Simulation summary

[DFT-LDA] Ir4Co (I4/m, tetragonal): magnetic moment = 0.18 μB per atom
[r2SCAN+rVV10] Cs2LiSbBr6 (Fm-3m, cubic): magnetic moment = 0.00 μB per atom
[r2SCAN+U] La4Ti5Si4O22 (C2/m, monoclinic): magnetic moment = 0.06 μB per atom
[r2SCAN+U+rVV10] NaTl2MnCl5 (Cmc21, orthorhombic): magnetic moment = 0.00 μB per atom